## SrZnO2 [Pnma], temperature: 300, carriers: electrons, doping: 19
r²SCAN results
thermoelectric power factor (PF) anisotropy ratio, best/worst axis, with electron doping optimised for the best axis (AMSET, T = 300 K): 1.2
peak n-type ZT at room temperature with an assumed lattice thermal conductivity: 0.09
deformation potential Ξ of the conduction band: 2.9 eV
optical dielectric constant (AMSET input): 3.9